* Y6Ru5Zn (space group Cmmm): r²SCAN interband part of Im ε(ω) at a photon energy of 0.5 eV 82, interband part of Im ε(ω) at a photon energy of 0.75 eV 58, interband part of Im ε(ω) at a photon energy of 1 eV 40, interband part of Im ε(ω) at a photon energy of 1.25 eV 23, interband part of Im ε(ω) at a photon energy of 1.5 eV 18, interband part of Im ε(ω) at a photon energy of 2 eV 13
* ZnPd3La2Sb4 (space group P-4m2, No. 115): r²SCAN interband part of Im ε(ω) at a photon energy of 0.5 eV 52, interband part of Im ε(ω) at a photon energy of 0.75 eV 25, interband part of Im ε(ω) at a photon energy of 1 eV 19, interband part of Im ε(ω) at a photon energy of 1.25 eV 20, interband part of Im ε(ω) at a photon energy of 1.5 eV 20, interband part of Im ε(ω) at a photon energy of 2 eV 20
* Zn3CuHf2 (space group Pmm2, No. 25): r²SCAN interband part of Im ε(ω) at a photon energy of 3 eV 9.9, interband part of Im ε(ω) at a photon energy of 5 eV 11
* Pd8Sb2Se (space group C2/m, No. 12): r²SCAN interband part of Im ε(ω) at a photon energy of 0.5 eV 74, interband part of Im ε(ω) at a photon energy of 0.75 eV 54, interband part of Im ε(ω) at a photon energy of 1 eV 37, interband part of Im ε(ω) at a photon energy of 1.25 eV 26, interband part of Im ε(ω) at a photon energy of 1.5 eV 21, interband part of Im ε(ω) at a photon energy of 2 eV 14